* Ta2GaC MAX phase (space group P63/mmc), +2.4% uniaxial strain along [1-100]: HSE06 DOS within ~0.2 eV of E$_{F}$ 0.326 states/eV per atom, E(ε) − E(0) 7.364 meV/atom, σ (uniaxial, tension positive) 6.189 GPa
* SnCa$_{2}$S$_{4}$ (space group Fddd): r2SCAN+rVV10 calculated smallest valence-to-conduction band separation at the same k-point 2.26 eV
* CoMnOs2Sn8 (space group P422, tetragonal), 1 + 1 superlattice: PBEsol+DMFT highest long-lived on-site d-electron moment in the paramagnetic (PM) phase 2.985 Bohr magnetons, maximum equal-time d-shell moment 3.236 Bohr magnetons
* niobium(II) sulfide (space group P-6m2): r2SCAN lattice parameter a 3.300 Å, c-axis lattice parameter 3.310 Å, theoretical density 6.650 g cm⁻³, nearest-neighbor distance averaged over all atoms 2.523 Å, mean separation ⟨d⟩ between niobium and its 6 closest neighbors 2.523 Å [measured: a = 3.32, c = 3.23 Å (WC type, S-poor, in equilibrium with Nb, X-ray powder diffraction)]
* CoGe (space group P63/mmc), started as P63/mmc: MS-PBEl (remark: doubtful: it includes the strain energy of another functional's geometry) enthalpy of formation -0.18 eV/atom
* Cd$_{4}$CsSb$_{3}$ (space group P4/mmm): r2SCAN+rVV10 Cd 4d contribution to N(E$_{F}$) in states per eV per Cd atom 0.005, Sb 5s contribution to N(E$_{F}$) in states per eV per Sb atom 0.00, Sb 5p contribution to N(E$_{F}$) in states per eV per Sb atom 0.16
* B-type scandium(III) oxide (space group C2/m): r2SCAN + SOC bandgap (r2SCAN, SOC included) 4.05 eV [measured: Sc2O3 (Ia-3): band gap 5.7 eV]
* Sb$_{2}$TeBr (space group R-3m): r2SCAN+rVV10 (remark: without spin-orbit coupling) calculated electronic band gap 0.14 eV